Compound; Symmetry; System; Functional; Remark; Result
MnRhAs; P21/c; -; r²SCAN; -; "cohesive energy 4.22 eV/atom; density 8.20 g/cm³"
amorphous H37C35B28 at 2.288 g/cm³; -; -; r²SCAN+rVV10; a learned potential made the glass; "Young's modulus 292.980 GPa; mean coordination 4.398; mean bond length 1.615 Å; formation energy 0.249 eV/atom; pressure 22.620 GPa"
Co4Ge5; P-4c2; -; HSE; -; sizes of the largest moments within atomic spheres (Co) 1.61 μB
amorphous La2Si2O7 on 4H-SiC; -; -; r²SCAN with hybrid band edges; a learned potential made the glass; hole barrier 1.873 eV
K4BiTa3O12; Im-3m; -; r²SCAN + SOC; -; "valence spin splitting 0.00 meV; valence spin splitting coefficient α 0.00 eV Å; conduction spin splitting 0.00 meV; conduction spin splitting coefficient α 0.00 eV Å"
ZrTaN₃; Pnma, orthorhombic; -; r²SCAN; -; "density 9.83 g/cm³; energy above competing phases 75 meV/atom; cohesive energy 7.05 eV/atom; states at Fermi level 0.08 per eV per atom"
PdSe(100)/rhombohedral InSe(0001) interface; -; -; r²SCAN+rVV10; -; "work of separation 0.39 J/m²; shortest distance across 2.63 Å; interface dipole 0.31 eV"
Cd6SSe5; P31m; neutral S-on-Se antisite (site 1 of 2), 36-atom cell, from the pure elements; r²SCAN; -; formation energy -0.11 eV